Simulation summary

Compound & Space group & System & Method & Remark & Result \\
\hline
Sr2InGe & Amm2 & - & r2SCAN & - & plasma frequency 2.21 eV; rms Fermi velocity 4.70 ×10⁵ m/s; resistivity times mean free path 47.6 ×10⁻¹⁶ Ω m²; lowest plasma frequency 0.79 eV; highest plasma frequency 3.52 eV; resistivity times mean free path along best axis 19.0 ×10⁻¹⁶ Ω m² \\
Na2MoS4 & P21/m & - & r2SCAN+rVV10 & - & volume 23.7 Å³/atom \\
AuAlSi2As4 & I-4 & - & r2SCAN & - & formation energy -0.18 eV/atom \\
hexagonal FeCm$_{4}$OS$_{6}$ & P6$_{3}$mc & - & r2SCAN & - & site moments (Fe) -3.38 μB \\
wurtz-kesterite Cu$_{2}$ZnSiS$_{4}$ & - & bismuth-on-silicon substitution, 1/4 substitution & r2SCAN & - & lattice constant a 6.187 Å; lattice constant b 6.470 Å; lattice constant c 9.703 Å; mean distance from the doped site to its 4 nearest neighbours 2.604 Å; change in volume per atom 4.284 % \\
trigonal Ti$_{2}$SnO$_{6}$ & P-31m & fluorine-on-oxygen substitution, under the most favorable growth conditions for the defect & r2SCAN with HSE06 band edges & further charges may be stable & formation energy with Fermi level in mid gap -1.12 eV \\
GdTi0.75Cr0.25O3 & Pnma & random alloy & r2SCAN+U & - & formation energy -3.45 eV/atom \\
YScAgCu & - & thin (110)-oriented layer, ~10 Å thick, outermost Y replaced by Lu & r2SCAN & - & density of states within about 0.2 eV of the Fermi level 0.863 states/eV per atom \\
trigonal MoSiGe & P3$_{2}$12 & - & HSE06 & without LO-TO splitting & highest zone-center phonon 369 cm-1 \\
orthorhombic Ta$_{2}$W & Cmcm & - & r2SCAN & - & states at the Fermi level per eV per atom of its element (Ta 5d) 0.70; states at the Fermi level per eV per atom of its element (W 5d) 0.66 \\
cubic AgCu$_{4}$Sn & F-43m & - & PET-MAD-S 1.6 (machine-learned potential) & - & longitudinal speed of sound in a polycrystal 4.230 km/s; transverse speed of sound in a polycrystal 2.086 km/s; elastic Debye temperature 287.9 K \\
tetragonal Mn$_{2}$FeCoC$_{4}$ & I-4 & under uniaxial strain of -1.2% in the [001] direction & PBEsol & - & magnetic moment 0.12 μB/atom \\
monoclinic B$_{4}$H$_{10}$ & P2$_{1}$/c & - & r2SCAN+rVV10 shifted to the HSE06 gap & - & onset of direct absorption at 1 per μm 7.52 eV; calculated onset above band gap 0.26 eV; onset of direct absorption at 10 per μm 7.65 eV; direct absorption at 589 nm 0.00 per μm; efficiency of an ideal solar cell 0.5 μm thick by direct absorption 0.0 % \\
rhombohedral Bi2Se3 & R-3m & +1.2% uniaxial strain along [11-20] & LDA & - & lowest optical phonon at the zone centre (negative if imaginary) 45.64 cm⁻¹ \\
orthorhombic Cu$_{2}$NiO$_{3}$ & Pmmn & at a temperature of 300 K & r2SCAN+U & - & lattice thermal conductivity (a) 24 W/(m K); lattice thermal conductivity (b) 20 W/(m K); lattice thermal conductivity (c) 15 W/(m K) \\
YGa & Cmcm & on the lattice of YSi & OFR2 & - & density of states within about 0.2 eV of the Fermi level 0.750 states/eV per atom; mean Fermi velocity 3.143 10⁵ m/s \\
ScNiCr2O6 & R3 & -3.6% uniaxial strain along [11-20] & MACE-MPA-0 (machine-learned potential) & - & energy relative to the unstrained cell 9.443 meV/atom; uniaxial stress, positive in tension -7.926 GPa \\
Na2Sn4O9 & P-3c1 & - & r2SCAN+rVV10 & - & density 6.03 g/cm³; energy above competing phases 68 meV/atom; cohesive energy 4.68 eV/atom \\
cubic Sc$_{4}$Sn$_{3}$ & I-43d & - & r2SCAN & - & calculated band gap with spin-orbit coupling 0.00 eV \\
monoclinic KVOCl$_{4}$ & C2 & - & HSE06 & - & calculated least direct gap 2.56 eV; calculated band gap with spin-orbit coupling 2.55 eV \\
hexagonal Te$_{2}$Se & P6$_{3}$mc & - & r2SCAN+D3(BJ) & - & lowest optical phonon at the zone centre (negative if imaginary) 20.09 cm⁻¹ \\
orthorhombic Hf$_{2}$TaCoSi$_{4}$ & Pmm2 & - & MACE-MPA-0 (machine-learned potential) & - & formation energy -0.35 eV/atom \\
ErRh3Si2 & P6/mmm, hexagonal & - & r2SCAN & - & wavelength (dip in reflectance) 420 nm; reflectance (dip in reflectance) 36 % \\
tetragonal Na$_{2}$LiBe$_{2}$F$_{7}$ & P-42$_{1}$m & - & r2SCAN & - & largest Pockels coefficient 0.22 pm/V; largest n3r 0.51 pm/V; largest n3r over the permittivity along the field 0.07 pm/V \\
rhombohedral Na$_{6}$PtGe$_{2}$ & R-3m & - & r2SCAN & - & reflectance (450 nm) 33 %; reflectance (550 nm) 35 %; reflectance (633 nm) 33 %; reflectance (650 nm) 33 % \\
Sb5O6(PO4) & P212121 & - & r2SCAN & - & elastic constant (C11) 129 GPa; elastic constant (C12) 12.0 GPa; elastic constant (C13) 25.1 GPa; elastic constant (C22) 53.9 GPa; elastic constant (C23) 11.5 GPa; elastic constant (C33) 62.8 GPa \\
monoclinic TlInF$_{4}$ & C2/c & - & r2SCAN & - & density 6.51 g/cm³; energy above competing phases -5 meV/atom; cohesive energy 3.89 eV/atom \\
(010) monoclinic Sr$_{2}$YTaO$_{6}$ surface & P2$_{1}$/c & 5.9 Å slab & r2SCAN+D3(BJ)-ATM & - & surface energy 1.33 J/m2 \\
trigonal La$_{2}$Pt$_{6}$Si & P-3m1 & - & r2SCAN & - & nearest neighbours (Pt–Si) 2.46 Å; nearest neighbours (La–Pt) 2.97 Å \\
monoclinic TiNb$_{5}$C$_{6}$ & C2/m & - & PBEsol+DMFT at 600 K with a fixed double counting & - & magnetic ions' share of the states at the poorer edge of the gap by DMFT, taken as 0 if there is no gap or a wide band sets it 0.00 % \\
Cs2HgBr4 & Pnma & - & r2SCAN+rVV10 shifted to the HSE06 gap & - & refractive index at long wavelengths 1.81; electronic permittivity 3.29; refractive index at 589 nm 1.87; birefringence at long wavelengths 0.048; birefringence at 589 nm 0.052; Abbe number 18 \\
chalcopyrite AgAlTe$_{2}$ & - & - & r2SCAN & - & lattice thermal conductivity along a at 300 K by the Boltzmann equation in r2SCAN 1.68 W/(m K); lattice thermal conductivity along b at 300 K by the Boltzmann equation in r2SCAN 1.68 W/(m K); lattice thermal conductivity along c at 300 K by the Boltzmann equation in r2SCAN 1.58 W/(m K); free path beyond which half of the heat is carried at 300 K by the Boltzmann equation in r2SCAN 67.9 nm; mean lattice thermal conductivity with one isotope of each element at 300 K by the Boltzmann equation in r2SCAN 1.65 W/(m K); share of the heat-carrying phonons' scattering that is by four-phonon collisions at 300 K by the Boltzmann equation in r2SCAN 23.0 % \\